formula & symmetry & system & method & electron band mass [m_0] \\
\hline
CdHgZnTe3 & Pmm2 & - & r2SCAN & 0.06 \\
Li2ZrTeO6 & R3 & - & r2SCAN & 0.79 \\
CaMg3Ti4N8 & P1 & - & PBEsol & 0.94 \\
tantalum pentoxide (Ta2O5) & C2/m & - & HSE06+D3(BJ) & 0.43 \\
SrSnSe2 & Cm & - & LAK & 0.28 \\
LiTlUTe3 & Cmcm & - & r2SCAN+rVV10 & 5.10 \\
sodium phosphide (Na3P) & P6_3cm & - & r2SCAN & 0.15 \\
Hf2Ru3Sb2 & R3m & - & r2SCAN & 2.80 \\
SrPbTi6O14 & Pm & - & PBEsol & 1.85 \\
BaAlGaSe4 & Ama2 & - & TASK & 0.54 \\
In3AlN4 & Cm & - & r2SCAN & 0.12 \\
barium yttrium oxide (BaY2O4) & Fd-3m & - & BEEF-vdW & 0.47 \\
calcium sulfate (CaSO4) & I4_1/a & using the CaSeO4 cell parameters & PBEsol & 0.49 \\
SrMgCdH6 & P312 & - & r2SCAN & 0.48 \\
CuBeP & P4/nmm & - & r2SCAN & 0.43 \\
Zn2GaPN4 & I-4 & - & r2SCAN & 0.31 \\